MgAgAs-type ErPdSb
functional: r²SCAN+rVV10
average volume per atom: 22.8 Å3/atom

orthorhombic KZnMoF₆ (Pmma, No. 51)
functional: r²SCAN
max. atomic moment: 1.67 μ_B
magnetic polarization J: 0.00 T
energetic preference for ferromagnetism over the lowest-lying alternative ordering: -110 meV per magnetic atom

trigonal CaMg₂As₂ (P3̄m1, No. 164)
functional: PET-OMat-S+D3(BJ) (machine-learned potential)
κl,avg (300 K): 6.873 W/m-K
κL perpendicular to c at 300 K: 7.101 W/m-K
lattice thermal conductivity parallel to c (300 K): 6.416 W/m-K
isotopically pure lattice thermal conductivity κ_pure at 300 K, averaged over x, y and z: 6.953 W/m-K

trigonal NaBiTeO₆ (P312, No. 149)
functional: r²SCAN
dimensionless Fröhlich parameter α (electrons): 1.78
large electron polaron binding energy: 101.6 meV
Fröhlich αh: 5.49
Eb of the large hole polaron: 342.0 meV
mean longitudinal optical phonon energy ħω_LO: 56 meV
electronic dielectric constant used for the polaron calculation: 3.65

trigonal CaGaSiH (P3m1, No. 156), (0001) biaxial strain, ε = +1.5%
functional: GGA-PBEsol
lowest q = 0 optical phonon frequency ν_opt (minus sign if imaginary): 155.2 cm⁻¹

hexagonal KSnAs (P6₃mc, No. 186)
functional: HSE06 with spin-orbit coupling
overall single-axis fraction of the CBM spin texture (HSE06): 50 %
HSE06+SOC band gap indirectness (E_dir − Eg): 0.03 eV
ΔE_valley (VBM, HSE06): 0.000 meV

monoclinic SbPSe₃ (P2₁/m, No. 11)
functional: r²SCAN
enthalpy of formation: -0.10 eV atom⁻¹

tetragonal RhTaO₄ (P4̄2₁m, No. 113)
functional: r²SCAN+rVV10
average volume per atom: 11.1 Å3/atom

antifluorite Na₂Se (Fm3̄m, No. 225)
functional: HSE
calculated Eg^dir: 3.020 eV

tetragonal KIr₂P₂ (I4/mmm, No. 139)
functional: r²SCAN+rVV10
ρ: 8.14 g/cc
formation energy with respect to competing phases: -86 meV per atom
atomisation energy per atom: 5.35 eV atom⁻¹
electronic density of states at the Fermi level N(EF): 0.22 per eV per atom

orthorhombic Na₂Pb₂Si₂O₉ (Cmcm, No. 63)
functional: r²SCAN
average volume per atom: 13.8 Å3/atom

cubic TiW₇ (Im3̄m, No. 229)
functional: MACE-MPA-0 (machine-learned potential)
average volume per atom: 16.0 Å3/atom

tetragonal SrCaPb₄Sn₂ (P4/mmm, No. 123)
functional: r²SCAN
enthalpy of formation: -0.40 eV atom⁻¹

trigonal RbMnCrSe₂ (P3m1, No. 156)
functional: r²SCAN
magnetic moment per atom: 0.00 μB per atom

Pb2SnF6 (Pcc2)
functional: r²SCAN+rVV10
enthalpy of formation: -2.55 eV atom⁻¹

antifluorite Mg2Ge (Fm-3m), at 3 GPa
functional: GGA-PBE
remark: without LO-TO splitting
highest optical phonon frequency at Γ: 268 cm⁻¹

rock-salt VH (Fm-3m)
functional: r²SCAN+rVV10
max. atomic moment: 0.09 μ_B
magnetic polarization J: 0.09 T
modulus of the electron spin polarization P(EF): 8 %

Cd3Hg3S3Te2Se (P31m)
functional: Stillinger-Weber (force field)
bulk modulus K: 54 GPa

monoclinic PtPS (P2₁/c, No. 14)
functional: r²SCAN
enthalpy of formation: -0.60 eV atom⁻¹

rhombohedral LuGaAl₂O₆ (R3, No. 146)
functional: GGA-PBE
static dielectric constant: 15.1

trigonal BaCa₂Br₆ (P3̄1m, No. 162)
functional: GGA-PBE
magnetic moment per atom: 0.00 μB per atom

ScMoB4 (Immm)
functional: r²SCAN
average volume per atom: 9.1 Å3/atom

cubic Li₂CuGe (F4̄3m, No. 216)
functional: GGA-PBEsol
elastic modulus C44: 74.28 GPa
Poisson's ratio from the Hill-averaged bulk and shear moduli: 0.218
isotropic aggregate VP: 5.169 km/s
aggregate shear-wave velocity VS: 3.106 km/s
Debye temperature ΘD from the average sound velocity: 438.0 K

tetragonal KAgRe₂O₈ (I4̄, No. 82)
functional: r²SCAN+rVV10
ρ: 6.07 g/cc
formation energy with respect to competing phases: 13 meV per atom
atomisation energy per atom: 5.30 eV atom⁻¹

MoSi2N4 (P-6m2)
functional: HSE
calculated direct gap Eg^dir: 2.59 eV
ρ: 4.13 g/cc

orthorhombic KCrCl₃ (Pnma, No. 62)
functional: GGA-PBE
enthalpy of formation: -1.35 eV atom⁻¹
measured: KCrCl3 (phase not stated): formation enthalpy -203.7 kcal/mol

monoclinic WS₄ (C2, No. 5)
functional: an optimally tuned hybrid (PBE-based, with a spin-orbit correction)
calculated energy difference ΔEg between the smallest direct and fundamental band gaps using the optimally tuned (OT) hybrid: 0.00 eV

cubic antiperovskite Mn₃InN, double counting: fixed, kelvin: 600
functional: PBEsol+DMFT at 600 K with a fixed double counting
percentage of magnetic-ion-derived states at the poorer edge of the DMFT gap Eg, reported as 0 if Eg is zero or set by a wide band: 0.0 %

orthorhombic TiVO₄ (Cmmm, No. 65), (1 0 0) facet, 9.8 Å thick film
functional: GGA-PBE
DOS within ~0.2 eV of EF: 0.338 states/eV per atom
spin polarization near the Fermi level: 97.35 %
largest local spin magnetic moment μ_spin: 0.749 μ_B

monoclinic Lu₄Ta₂O₁₁ (C2/m, No. 12)
functional: GGA-PBE
magnetic moment per atom: 0.00 μB per atom

tetragonal BaZnO₂ (P4/mmm, No. 123)
functional: r²SCAN
ρ: 6.18 g/cc
formation energy with respect to competing phases: 227 meV per atom
atomisation energy per atom: 4.33 eV atom⁻¹

Co2VO5 (P-1)
functional: GGA-PBE
ρ: 5.52 g/cc
formation energy with respect to competing phases: 52 meV per atom
atomisation energy per atom: 5.40 eV atom⁻¹
electronic density of states at the Fermi level N(EF): 0.41 per eV per atom